First-principles data

Formula	Space group	Functional	Remark	Result
Mg3Zn2Sn	P4/mmm	r2SCAN meta-GGA	-	unit cell volume 116.9 Å³; number of atoms in the cell 6
CsRbMg3SiAs4	P2	PET-OMAD-S (machine-learned potential)	-	cell volume V (10 atoms) 268.7 Å³; volume per atom 26.87 Å³
Zr3Si3N8	P-6	DFT (PBE)	-	unit cell volume (Z = 1) 194.0 Å³
BaSrCaS3	C2/m	HSE06 hybrid DFT	-	unit cell volume 666.6 Å³; number of atoms in the cell 24
stishovite (silica)	-	r2SCAN meta-GGA	-	unit-cell volume (6 atoms) 46.74 Å³
SrBiO2Br	Cmcm	DFT-LDA	-	unit-cell volume (20 atoms) 401.8 Å³
CaCdUF8	I-4m2	r2SCAN+U	-	unit cell volume (22 atoms) 328.0 Å³
CdLaYAl	F-43m	DFT-LDA	-	unit-cell volume (16 atoms) 403.9 Å³; volume per atom 25.24 Å³
silver orthoborate-I	-	DFT (PBE)	-	conventional cell volume (hexagonal axes) 294.4 Å³; number of formula units Z 3; volume per atom 14.02 Å³
C7H9NO2S	P1	rVV10	doubtful: the cell isn't fully relaxed	conventional cell volume (Z = 2) 381.7 Å³; volume per atom 9.542 Å³
tetragonal spinel iron chromite	-	r2SCAN+U+rVV10	-	conventional cell volume (28 atoms) 293.7 Å³; volume per atom 10.49 Å³
Ag3Cu3SnGe	Pmm2	PET-OMat-S (machine-learned potential)	-	cell volume 130.6 Å³; number of atoms in the cell 8
ZnTaN2	Pmma	r2SCAN meta-GGA	-	unit cell volume 937.4 Å³; number of formula units Z 18
RbRaF6	P-3	PET-MAD-S 1.6 (machine-learned potential)	-	volume of the conventional unit cell 388.4 Å³; number of formula units Z 3; volume per atom 16.18 Å³
TiHfNbC3	Imm2	r2SCAN+SOC	-	unit cell volume (12 atoms) 135.4 Å³
ZnO	P42/mmc	MACE-MPA-0 (machine-learned potential)	-	cell volume V 49.19 Å³; number of formula units Z 2; volume per atom 12.30 Å³